DFT results

* LaIrPtIn₅ [Imm2]: r²SCAN L* (CIELAB colour) 79, CIELAB a* (+ red, − green) 0.00, CIE b* 1, metric chroma C*ab 1
* D022 NbPd₃ [I4/mmm]: r²SCAN L* (CIELAB colour) 79, CIELAB a* (+ red, − green) 3, CIE b* -8, metric chroma C*ab 9
* Hf4Pd15In [P4/mmm]: r²SCAN L* (CIELAB colour) 82, CIELAB a* (+ red, − green) -2, CIE b* -3, metric chroma C*ab 3
* HoAu₂ [I4/mmm]: r²SCAN L* (CIELAB colour) 80, CIELAB a* (+ red, − green) -6, CIE b* 16, metric chroma C*ab 17
* Ca₃Ir₂C [C2/c]: r²SCAN L* (CIELAB colour) 71, CIELAB a* (+ red, − green) 1, CIE b* 4, metric chroma C*ab 4
* Sc3Pd3Al2 [P63/mcm]: r²SCAN L* (CIELAB colour) 79, CIELAB a* (+ red, − green) 0.00, CIE b* 7, metric chroma C*ab 7
* CaLaY₂ [R-3m]: r²SCAN L* (CIELAB colour) 83, CIELAB a* (+ red, − green) 1, CIE b* -1, metric chroma C*ab 2
* CaNi₄P₂ [P4₂/mnm]: r²SCAN L* (CIELAB colour) 77, CIELAB a* (+ red, − green) 0.00, CIE b* 5, metric chroma C*ab 5
* Rh2CuZn [Cm]: r²SCAN L* (CIELAB colour) 83, CIELAB a* (+ red, − green) -2, CIE b* 2, metric chroma C*ab 3
* Zr₂Pd₃Au₂ [C2/m]: r²SCAN L* (CIELAB colour) 76, CIELAB a* (+ red, − green) 1, CIE b* -1, metric chroma C*ab 1
* Ca6Bi2NS [Fm-3m]: r2SCAN+rVV10 L* (CIELAB colour) 60, CIELAB a* (+ red, − green) -2, CIE b* -14, metric chroma C*ab 14
* Sc₅SbTe₄ [I4/m]: r2SCAN+rVV10 L* (CIELAB colour) 57, CIELAB a* (+ red, − green) 2, CIE b* -8, metric chroma C*ab 8